First-principles data

At the r2SCAN+rVV10 level, magnesium beryllium chloride (MgBe₂Cl₆) in P2₁/c shows a ΔE_f of -1.85 eV atom⁻¹.
According to VASP (PBEsol), Fe Σ5(310) GB + B has an energy change on solute segregation of -2.68 eV per solute, a grain-boundary embrittlement energy E_emb of -1.16 eV per solute, a segregation energy of the least strongly bound solute atom of -2.68 eV and a GB expansion of 0.377 Å.
According to rVV10, a two-dimensional (2D) nanosheet of niobium molybdenum sulfide (NbMoS₄) in Cm (layer count 2) has a cleavage energy of 0.53 J/m2.
According to r2SCAN+rVV10, barium ruthenium oxide (BaRu₂O₇) in C2 has a net magnetic moment μ of 0.00 μB/atom.
At the r2SCAN level, cesium chromium vanadium fluoride (Cs₂CrVF₆) in I4/mmm shows a ΔE_f of -2.96 eV atom⁻¹.
At the PBEsol level, lithium oxide (Li₂O) in Fm-3m (+2.25% shear, axes [001] and [110]) (remark: doubtful) shows an average κ_L at 300 K of 19.03 W m⁻¹ K⁻¹ and a lattice thermal conductivity (κ_xx + κ_yy + κ_zz)/3 at 300 K with one isotope per element of 19.58 W m⁻¹ K⁻¹.
According to PBE, a (110)-oriented slab of Sn (around 10 angstroms thick, outermost tin swapped out for indium) has an electron work function of 3.83 eV.
At the r2SCAN level, NaAlGe2O6 in P1 shows a ΔE_f of -2.20 eV atom⁻¹.
At the r2SCAN+rVV10 level, strontium tin fluoride (SrSn₂F₆) in Cmcm shows a volumetric mass density of 4.63 g cm⁻³ and a cohesive energy of 4.58 eV atom⁻¹.
At the r2SCAN level, palladium platinum sulfide (PdPt₃S₄) in Cmmm shows a mean atomic volume of 18.7 Å^3/atom.
At the PBEsol level, niningerite (MgS) (uniaxial strain ε = -3% along [110]) shows a volumetric mass density of 2.740 g cm⁻³, an average nearest-neighbour interatomic distance of 2.561 Å, a minimum first-shell coordination distance d_min of S of 2.561 Å, a first-shell S bond distance (max.) of 2.605 Å and a strain averaged over the two transverse directions of 0.668 %. Measurements on unstrained MgS (cubic, Fm-3m) find a density of 2.68 g/cm³ (theoretical density).
At the r2SCAN level, TiBH in R-3m shows a bulk modulus of 206 GPa.